When Hf2Ru4BeAs (P4/mmm) is calculated with DFT-r2SCAN, the unit cell volume (Z = 1) is 116.9 Å³. When B1 Cr1 Fe1 P1 (Pmn2₁) is calculated with DFT-PBE, the unit cell volume (Z = 2) is 78.30 Å³ and the volume per atom is 9.788 Å³. We ran DFT-PBEsol on Al1 Cu1 Pt1 (F-43m) and found that its unit cell volume (Z = 4) is 184.2 Å³ and its volume per atom is 15.35 Å³. When Pt4Si3Ge (R3m) is calculated with DFT-HSE06, the unit cell volume (hexagonal axes) is 361.2 Å³ and the number of formula units Z is 3.